compound & space group & system & method & remark & result \\
\hline
LaYSiO4Te & Pbcm & interstitial H & r2SCAN, against HSE06's band edges & - & donor transition level below the conduction band minimum 1.85 eV; acceptor transition level relative to the valence band maximum 1.12 eV; energy separation between the deepest defect level and the nearest band edge 1.12 eV; formation energy of H_i⁺ at the VBM 0.99 eV \\
F$_{6}$HgRbSc & P312 & -1.2% [11-20] uniaxial strain & PBEsol & - & lowest optical-branch frequency at the BZ center (negative for an imaginary mode) 46.62 cm-1; ε$_{∞}$ (isotropic average) 2.261; n$_{avg}$ (long-wavelength limit, mean over directions) 1.504 \\
GeOsTi & Ima2 & - & r2SCAN & - & Ti 3d electron count per atom (filled states) 2.9; band center ε_3d − E$_{F}$ of occupied Ti states -2.39 eV; Os 5d electron count per atom (filled states) 7.1; band center ε_5d − E$_{F}$ of occupied Os states -3.03 eV; Ge 4s electron count per atom (filled states) 1.3; band center ε_4s − E$_{F}$ of occupied Ge states -10.09 eV \\
Hf$_{4}$S$_{8}$Sn & R-3m & - & r2SCAN & - & zz component of the Sn electric-field-gradient tensor in its principal axis system -3.06 ×10²¹ V/m²; (V$_{xx}$ − V$_{yy}$)/V$_{zz}$ at the Sn site 0.00 \\
Au$_{2}$Ge$_{2}$LaSr & Imm2 & - & r2SCAN & - & mean Sr Bader volume 18.9 Å³; mean La Bader volume 22.9 Å³; mean Au Bader volume 28.6 Å³; mean Ge Bader volume 24.3 Å³ \\
H$_{6}$KLuRu & F-43m & - & r2SCAN & - & lowest optical-branch frequency at the BZ center (negative for an imaginary mode) 82.89 cm-1; ε$_{∞}$ (isotropic average) 4.849; n$_{avg}$ (long-wavelength limit, mean over directions) 2.202; extraordinary minus ordinary refractive index 0.000 \\
AgAlCuFeS$_{4}$ & I-4 & SL with (m, n) = (1, 1) & HSE06 & not the ground state & magnetization M 0.62 Bohr magnetons per atom \\
crystalline Ir$_{3}$Ni on top of amorphous Al$_{2}$O$_{3}$ & - & - & r2SCAN & a learned potential made the glass & Φ$_{m}$ of the separated electrode 5.451 eV; work of separation with slabs frozen at the interface geometry 1.173 J/m^2 \\
K$_{2}$O$_{3}$Te & P-3 & - & r2SCAN+rVV10 & - & density 3.61 g/cm^3; energy above the convex hull of competing phases 7 meV/atom; cohesion energy 3.82 eV/atom \\
YHBr2 & P63/mmc & +2.4% biaxial strain in the (0001) plane, other dimensions held & PET-MAD-S 1.6+D3(BJ) (machine-learned potential) & - & elastic strain energy 9.949 meV/atom; mean in-plane stress σ$_{∥}$ (positive = tensile) 2.870 GPa \\
Ba$_{3}$IrO$_{6}$Zn & C2/c & T/K = 300 & r2SCAN & - & lattice thermal conductivity 2.2 W/m·K; lattice thermal conductivity κ$_{l}$ in the absence of isotopic disorder 2.2 W/m·K; lattice thermal conductivity of a polycrystal with 100 nm grains 1.7 W/m·K; lattice heat diffusivity 0.98 mm²/s; heat capacity at constant volume (C$_{v}$) 2.28 MJ/(m³ K); anharmonic linewidth/frequency (heat-capacity-weighted, %) 4.3 \\
cubic perovskite Br$_{3}$CaCs & Pm-3m & - & r2SCAN+rVV10 & - & bulk modulus 24 GPa \\